1. CoPtCuGa (F-43m): r2SCAN meta-GGA energy above hull 78 meV/atom, cohesive energy 4.56 eV/atom, states at Fermi level 0.32 per eV per atom, unenhanced Sommerfeld coefficient 3.04 mJ/(mol K²), density 12.29 g/cm³, formation energy with spin-orbit coupling -0.264 eV/atom
2. Hf3FeZn2 (Cmmm): r2SCAN meta-GGA energy above hull 31 meV/atom, cohesive energy 4.66 eV/atom, states at Fermi level 0.53 per eV per atom, unenhanced Sommerfeld coefficient 7.56 mJ/(mol K²), density 11.64 g/cm³, formation energy with spin-orbit coupling -0.210 eV/atom
3. CrRuRh2 (Pmm2): r2SCAN meta-GGA energy above hull 27 meV/atom, cohesive energy 5.25 eV/atom, states at Fermi level 0.82 per eV per atom, unenhanced Sommerfeld coefficient 7.68 mJ/(mol K²), density 11.06 g/cm³
4. Nb5B6 (Cmmm): r2SCAN meta-GGA energy above hull 0.0 meV/atom, cohesive energy 7.14 eV/atom, states at Fermi level 0.27 per eV per atom, unenhanced Sommerfeld coefficient 6.9 mJ/(mol K²), density 7.40 g/cm³
5. CuNiO2 (P63/mmc): r2SCAN+U energy above hull 134 meV/atom, states at Fermi level 0.39 per eV per atom, unenhanced Sommerfeld coefficient 3.64 mJ/(mol K²), density 6.09 g/cm³
6. Sc3AgO (Pm-3m): r2SCAN meta-GGA energy above hull 38 meV/atom, cohesive energy 5.00 eV/atom, states at Fermi level 0.75 per eV per atom, unenhanced Sommerfeld coefficient 8.85 mJ/(mol K²), density 5.08 g/cm³
7. SrLaIrO6 (P-31c): r2SCAN meta-GGA energy above hull 125 meV/atom, cohesive energy 5.35 eV/atom, states at Fermi level 0.47 per eV per atom, unenhanced Sommerfeld coefficient 9.90 mJ/(mol K²), density 6.11 g/cm³, formation energy with spin-orbit coupling -2.044 eV/atom
8. UNSe (P4/nmm): r2SCAN meta-GGA energy above hull 0.0 meV/atom, cohesive energy 5.91 eV/atom, states at Fermi level 0.53 per eV per atom, unenhanced Sommerfeld coefficient 3.78 mJ/(mol K²), density 10.54 g/cm³, formation energy with spin-orbit coupling -1.702 eV/atom